DFT results

Ca$_{2}$SiO$_{4}$ in P2$_{1}$/c, no. 14, at 600 K
functional: DFT (r2SCAN)
grain-interior phonon thermal conductivity parallel to a at 100 nm grain size: 2.2 W/(m K)
phonon thermal conductivity in the b direction inside one 100 nm grain: 1.9 W/(m K)
lattice thermal conductivity κ$_{L}$ of an individual 100 nm crystallite along the c axis: 2.1 W/(m K)

Sr$_{2}$FeAlO$_{6}$ in P4/mmm, no. 123, at 300 K
functional: r2SCAN+U
remark: metallic, and in good metals electrons carry most of the heat; the lattice part leaves out scattering by electrons, so may be too high
grain-interior phonon thermal conductivity parallel to a at 100 nm grain size: 6.1 W/(m K)
phonon thermal conductivity in the b direction inside one 100 nm grain: 6.1 W/(m K)
lattice thermal conductivity κ$_{L}$ of an individual 100 nm crystallite along the c axis: 4.5 W/(m K)

SrFe$_{2}$O$_{4}$ in P2$_{1}$/m, no. 11, at 300 K
functional: r2SCAN+U
grain-interior phonon thermal conductivity parallel to a at 100 nm grain size: 5.8 W/(m K)
phonon thermal conductivity in the b direction inside one 100 nm grain: 5.4 W/(m K)
lattice thermal conductivity κ$_{L}$ of an individual 100 nm crystallite along the c axis: 3.2 W/(m K)

trirutile NiSb$_{2}$O$_{6}$, at 600 K
functional: r2SCAN+U
grain-interior phonon thermal conductivity parallel to a at 100 nm grain size: 8.4 W/(m K)
phonon thermal conductivity in the b direction inside one 100 nm grain: 8.4 W/(m K)
lattice thermal conductivity κ$_{L}$ of an individual 100 nm crystallite along the c axis: 9.3 W/(m K)

MnF$_{4}$ in I4$_{1}$/a, no. 88, at 600 K
functional: r2SCAN+U
grain-interior phonon thermal conductivity parallel to a at 100 nm grain size: 1.7 W/(m K)
phonon thermal conductivity in the b direction inside one 100 nm grain: 1.7 W/(m K)
lattice thermal conductivity κ$_{L}$ of an individual 100 nm crystallite along the c axis: 0.58 W/(m K)

ZnSnF$_{6}$ in R$\bar{3}$, no. 148, at 600 K
functional: DFT (r2SCAN)
grain-interior phonon thermal conductivity parallel to a at 100 nm grain size: 2.1 W/(m K)
phonon thermal conductivity in the b direction inside one 100 nm grain: 2.1 W/(m K)
lattice thermal conductivity κ$_{L}$ of an individual 100 nm crystallite along the c axis: 2.9 W/(m K)

C14 TaCo$_{2}$, at 600 K
functional: DFT (r2SCAN)
remark: metallic, and in good metals electrons carry most of the heat; the lattice part leaves out scattering by electrons, so may be too high
grain-interior phonon thermal conductivity parallel to a at 100 nm grain size: 3.0 W/(m K)
phonon thermal conductivity in the b direction inside one 100 nm grain: 3.0 W/(m K)
lattice thermal conductivity κ$_{L}$ of an individual 100 nm crystallite along the c axis: 3.2 W/(m K)

LaAuOSe in Cmme, at 300 K
functional: DFT (r2SCAN)
grain-interior phonon thermal conductivity parallel to a at 100 nm grain size: 2.7 W/(m K)
phonon thermal conductivity in the b direction inside one 100 nm grain: 3.4 W/(m K)
lattice thermal conductivity κ$_{L}$ of an individual 100 nm crystallite along the c axis: 0.69 W/(m K)